Ag4Te (I4/m, No. 87) by DFT-r2SCAN → bare intraband plasma frequency ħω_p 3.43 eV, minimum unscreened plasma energy over polarizations 2.91 eV, lowest plasmon excitation energy 10.48 eV, solar absorptance at zero transmittance 45 %, daylight transmission at 10 nm thickness 22 %, spectral extent of optical hyperbolicity 0.00 eV
wurtzite indium antimonide (P63mc, No. 186) by r2SCAN+rVV10 → theoretical minimum vertical gap between the valence and conduction bands 0.13 eV [lab value: InSb (zincblende, F-43m): band gap = 0.18 eV (298 K)]
Sn7GeO16 (Immm) by r2SCAN with HSE06 band edges → p-type pinning level above the valence band edge 0.87 eV, n-type doping limit below the CBM -2.27 eV
AgRb2AsS4 (Fddd, No. 70) by r2SCAN+rVV10 → E_hull 26 meV/atom, cohesive energy of the solid 3.26 eV/atom, mass per unit volume 3.48 g/cm³
ScPoI (Pmmn, No. 59) by r2SCAN+rVV10 → E_hull 11 meV/atom, cohesive energy of the solid 3.95 eV/atom, mass per unit volume 6.06 g/cm³, DFT+SOC formation energy -1.175 eV/atom
ZnAu2AgMg2Sc2 (P-4m2, No. 115), (100) facet, terminated by ScMgAuZn over ScMgAgAu by DFT-r2SCAN → work function 3.82 eV
I-42m Cu2WS4(001) on P4mm BaTiO3(110) by r2SCAN+rVV10 with HSE06 band edges → hole barrier from Cu2WS4 into BaTiO3 0.639 eV, electron barrier from BaTiO3 into Cu2WS4 -0.343 eV
ordered Mg0.5Cd0.5Se (P-4m2, No. 115), cadmium vacancy (V_Cd) by r2SCAN+rVV10 with HSE06 band edges → number of unpaired electrons (q = +2) 0.00, number of unpaired electrons (q = -1) 1, number of unpaired electrons (q = -2) 0.00
FeK3As2 (Ibam, No. 72) by r2SCAN+rVV10 → ΔE to next VB (same spin) 0.00 eV
Sc3Cu3Bi4 (I-43d) by r2SCAN shifted to the HSE06 gap → n(0) 5.62, high-frequency dielectric constant 31.5, refractive index at 589 nm 4.43, direct absorption edge (α = 1 μm⁻¹) 0.80 eV, theoretical E_onset − Eg 0.21 eV, direct absorption edge (α = 10 μm⁻¹) 1.04 eV
SnPd5Mg6 (Immm, No. 71) by DFT-r2SCAN → theoretical E_gap 0.00 eV
Zr8O3N (C2/m, No. 12), (110) facet, terminated by 2 Zr over 2 Zr and ON by DFT-r2SCAN → work function 4.15 eV
AlBiTeO6 (P312, No. 149) by DFT-HSE06 → theoretical minimum vertical gap between the valence and conduction bands 4.08 eV, mass per unit volume 6.84 g/cm³, energy above the lowest-energy combination of other phases -29 meV/atom
AlLa3Se6 (Cmc21, No. 36) by r2SCAN+rVV10 → average Bader charge of La 1.87 e, average Bader charge of Al 2.23 e, average Bader charge of Se -1.31 e
NbGaBa2O6 (P4/mmm, No. 123), -0.8% uniaxial strain along [100] by DFT-r2SCAN → lowest optical phonon frequency at Γ (imaginary shown as negative) -114.9 1/cm
GaSbTe2 (R3m) by r2SCAN+rVV10 → magnetic moment per atom 0.00 μ_B/atom